Computed values

With r2SCAN+rVV10 shifted to the HSE06 gap, we obtain for C13H14O4 (P-1) a refractive index at 589 nm (at 24° from c) of 1.56, a refractive index at 589 nm (at 29° from b) of 1.63 and a refractive index at 589 nm (at 31° from a) of 1.69. With r2SCAN shifted to the HSE06 gap, we obtain for Pu2Cl2F3 (C2/m) a refractive index at 589 nm (at 54° from c) of 2.24, a refractive index at 589 nm (along b) of 1.88 and a refractive index at 589 nm (at 30° from a) of 1.89. With r2SCAN shifted to the HSE06 gap, we obtain for AcNpO5 (Immm) a refractive index at 589 nm (along a) of 2.15, a refractive index at 589 nm (along b) of 2.11 and a refractive index at 589 nm (along c) of 2.10. With r2SCAN+rVV10 shifted to the HSE06 gap, we obtain for InS (C2/m) a refractive index at 589 nm (nearly perpendicular to the ab plane) of 3.03, a refractive index at 589 nm (along b) of 3.05 and a refractive index at 589 nm (at 5° from a) of 3.75. With r2SCAN+rVV10 shifted to the HSE06 gap, we obtain for C14H12MnN2O4S (P-1) a refractive index at 589 nm (at 31° from a) of 1.60, a refractive index at 589 nm (at 18° from c) of 1.89 and a refractive index at 589 nm (at 38° from b) of 1.97. Calculations on Sr4Mn3O8Cl2 (I4/mmm) with r2SCAN+U shifted to the HSE06 gap yield a refractive index at 589 nm (across c) of 2.36 and a refractive index at 589 nm (along c) of 2.58. With r2SCAN+rVV10 shifted to the HSE06 gap, we obtain for GaSe2 (P-1) a refractive index at 589 nm (at 25° from a) of 2.60, a refractive index at 589 nm (at 32° from c) of 2.71 and a refractive index at 589 nm (at 47° from b) of 2.89. With r2SCAN+rVV10 shifted to the HSE06 gap, we obtain for Cu2MnSnTe4 (I-42m) a refractive index at 589 nm (across c) of 3.05 and a refractive index at 589 nm (along c) of 3.21.